DFT results

crystal, symmetry, case, functional, remark, result
BNi4Si, "Pnma, No. 62", -, "r2SCAN, from the optical spectrum", -, plasma energy of the free electrons 3.96 eV
Al2In3N5, "I-4m2, No. 119", -, PET-OMAD-S (machine-learned potential), -, volume 13.3 Å³ per atom
CdPt6Sn, "P4/mmm, No. 123", -, r2SCAN, -, unscreened plasma energy of free electrons 4.49 eV; least unscreened plasma energy over polarisations 4.27 eV; lowest plasmon 22.48 eV; plasmonic quality −ε1/ε2 at 633 nm 0.19; sunlight absorbed by an opaque piece 37 %; daylight through a 10 nm film 14 %
h-MnO3Y, "P63cm, No. 185", "double counting: following, bands: pbesol, kelvin: 600", PBEsol+DMFT at 600 K with no U on the anions, -, "magnetic ions' share of the states at the poorer edge of the gap by DMFT, taken as 0 if there is no gap or a wide band sets it 55 %"
Se4SnTl2U, "P2/m, No. 10", -, r2SCAN+rVV10, -, hole mass (along b) 0.31 m_e; hole mass (at 13° from [101]) 0.41 m_e; hole mass (at 9° from [10−1]) 3.4 m_e
BO3Sb, "P21/c, No. 14", at 600 K, r2SCAN+rVV10, -, cubic forces at classical thermal displacements percent of harmonic 19; four phonon percent of heat carrying phonons scattering 30; tunnelling percent of conductivity 43
Au2HgS3SeSi, "Cm, No. 8", -, HSE06, -, theoretical smallest direct gap 1.569 eV
P6422 TaSi2(10-11) on Imm2 SrSi6N8(010), -, -, r2SCAN+rVV10, this method failed a lab check: work of separation, work of separation 2.16 J/m²
MoS4Zr, "Cm, No. 8", -, r2SCAN+D3(BJ), -, lattice constant a 12.21 Å; lattice constant b 3.337 Å; lattice constant c 5.908 Å; density 4.422 g/cm³; mean distance to the nearest neighbour 2.447 Å; β of the conventional cell 100.1 °
hexagonal AlB2(0001) on top of tetragonal CoSn2(110), -, -, r2SCAN+rVV10, -, work of separation 1.91 J/m²; shortest distance across 2.37 Å; contact potential 0.02 eV
F4Fr2Yb, "I4/mmm, No. 139", -, r2SCAN, -, formation energy -3.35 eV per atom
PtPd3Te8, P-3m1, "S substituting for Te (site 4 of 4), 4.17% S", HSE06, -, density of states within about 0.4 eV of the Fermi level 0.351 states/eV per atom